Computed values

* α-mercury diiodide (P42/nmc): HSE06+SOC σaa/τ at zero doping and T = 900 K 8.7e-05 ×10¹⁸ per Ω m s, relaxation-time-normalized electrical conductivity of the undoped crystal parallel to the c axis at 900 K 6.9e-05 ×10¹⁸ per Ω m s
* In2SiTe (I-42d): r2SCAN+SOC (remark: The undoped crystal's own electrons and holes change the coefficient by 10 μV/K or more up to 10¹⁸ per cm³ at 900 K, and the second set's often at heavier doping and lower temperature too. Those values hang on the gap, and on giving electrons and holes the same relaxation time. r2SCAN usually makes a gap too narrow. HSE06 gives these bands a gap of 0.98 eV) σaa/τ at zero doping and T = 600 K 0.0022 ×10¹⁸ per Ω m s, σaa/τ at zero doping and T = 900 K 0.047 ×10¹⁸ per Ω m s, relaxation-time-normalized electrical conductivity of the undoped crystal parallel to the c axis at 600 K 0.0019 ×10¹⁸ per Ω m s, relaxation-time-normalized electrical conductivity of the undoped crystal parallel to the c axis at 900 K 0.042 ×10¹⁸ per Ω m s
* Ag5F2S4V (Amm2): r2SCAN+SOC (remark: The undoped crystal's own electrons and holes change the coefficient by 10 μV/K or more up to 10¹⁹ per cm³ at 600 K and up to 10²⁰ at 900 K, and the second set's often at heavier doping and lower temperature too. Those values hang on the gap, and on giving electrons and holes the same relaxation time. r2SCAN usually makes a gap too narrow. HSE06 gives these bands a gap of 1.10 eV) relaxation-time-normalized electrical conductivity of the undoped crystal parallel to the c axis at 300 K 0.00078 ×10¹⁸ per Ω m s, relaxation-time-normalized electrical conductivity of the undoped crystal parallel to the c axis at 600 K 0.14 ×10¹⁸ per Ω m s, relaxation-time-normalized electrical conductivity of the undoped crystal parallel to the c axis at 900 K 0.97 ×10¹⁸ per Ω m s
* S4Se2W3 (P3m1): HSE06+SOC ratio of electrical conductivity to relaxation time at 600 K without doping 0.00026 ×10¹⁸ per Ω m s, ratio of electrical conductivity to relaxation time at 900 K without doping 0.012 ×10¹⁸ per Ω m s
* cubic trisodium bismuthide: r2SCAN+SOC (remark: The undoped crystal's own electrons and holes change the coefficient by 10 μV/K or more up to 10¹⁹ per cm³ at 300 K, up to 10²⁰ at 600 K and up to 10²⁰ at 900 K, and the second set's often at heavier doping and lower temperature too. Those values, of which some even have their sign reversed, hang on the gap, and on giving electrons and holes the same relaxation time. r2SCAN can close a real gap. HSE06 gives these bands no gap) ratio of electrical conductivity to relaxation time at 300 K without doping 0.60 ×10¹⁸ per Ω m s, ratio of electrical conductivity to relaxation time at 600 K without doping 1.6 ×10¹⁸ per Ω m s, ratio of electrical conductivity to relaxation time at 900 K without doping 3.1 ×10¹⁸ per Ω m s
* MgHg2Se3 (Imm2): HSE06+SOC ratio of electrical conductivity to relaxation time at 600 K without doping 0.00066 ×10¹⁸ per Ω m s, ratio of electrical conductivity to relaxation time at 900 K without doping 0.022 ×10¹⁸ per Ω m s
* D022 niobium trialuminide: HSE06+SOC ratio of electrical conductivity to relaxation time at 300 K without doping 51 ×10¹⁸ per Ω m s, ratio of electrical conductivity to relaxation time at 600 K without doping 54 ×10¹⁸ per Ω m s, ratio of electrical conductivity to relaxation time at 900 K without doping 57 ×10¹⁸ per Ω m s
* Ag2InGaS4 (I-4): r2SCAN+SOC (remark: The undoped crystal's own electrons and holes change the coefficient by 10 μV/K or more up to 10¹⁸ per cm³ at 900 K, and the second set's often at heavier doping and lower temperature too. Those values hang on the gap, and on giving electrons and holes the same relaxation time. r2SCAN usually makes a gap too narrow. HSE06 gives these bands a gap of 1.83 eV) ratio of electrical conductivity to relaxation time at 600 K without doping 7.2e-05 ×10¹⁸ per Ω m s, ratio of electrical conductivity to relaxation time at 900 K without doping 0.0063 ×10¹⁸ per Ω m s